| Crystal | Functional | Interfacial work of separation [J/m²] | Shortest interatomic distance across the interface [Å] | Dipole potential step across the interface [eV] |
|---|---|---|---|---|
| tetragonal HfO₂(001) deposited on cubic CsPbF₃(100) | r2SCAN+rVV10 | 0.97 | 2.15 | 4.08 |